Simulation summary

With DFT-r2SCAN, we obtain for CuSi4P3 in Amm2, no. 38 a density of 3.03 g/cm3, an E_coh of 4.28 eV/atom and a N(EF) of 0.054 per eV per atom.